Simulation summary

MoRu4Al3 (P4/mmm)
functional: AM05
volume of the unit cell (8 atoms): 108.1 Å³
volume per atom: 13.52 Å³

LiTi(HAsO4)(AsO4) (Pc)
functional: r2SCAN+U
volume of the unit cell: 303.2 Å³
number of formula units Z: 2

wollastonite-type calcium metagermanate
functional: PET-OMAD-S (machine-learned potential)
volume of the unit cell: 432.0 Å³
number of formula units Z: 6

HfSiO4 (hafnium silicate) (Cmmm, no. 65)
functional: DFT (PBEsol)
volume of the unit cell (Z = 2): 121.2 Å³
volume per atom: 10.10 Å³

CsNaZn2As2 (P4mm)
functional: DFT (PBEsol)
volume of the unit cell: 152.9 Å³
number of atoms in the cell: 6

Ni7W (I4/mmm, no. 139)
functional: PET-OMat-S (machine-learned potential)
volume of the unit cell: 181.8 Å³
number of atoms in the cell: 16
volume per atom: 11.36 Å³

Al2CuRu3 (P3m1, no. 156)
functional: DFT (PBEsol)
volume of the unit cell (6 atoms): 80.35 Å³

zinc-blende ZnO
functional: DFT (PBE)
volume of the unit cell: 98.50 Å³
number of atoms in the cell: 8
volume per atom: 12.31 Å³

Cu3Au-type SnPt3
functional: DFT (PBE)
volume of the unit cell (Z = 1): 66.81 Å³

ordered ZnS0.25Se0.75 (P3m1, no. 156)
functional: r2SCAN meta-GGA
volume of the unit cell (8 atoms): 175.6 Å³

fergusonite lutetium tantalate (C2/c, no. 15)
functional: PET-MAD-S 1.6 (machine-learned potential)
volume of the unit cell (24 atoms): 282.7 Å³

Ga7As5Sb2 (R3m, no. 160)
functional: GFN1-xTB (tight binding)
volume of the unit cell (hexagonal axes): 1072 Å³
number of atoms in the cell: 42
volume per atom: 25.53 Å³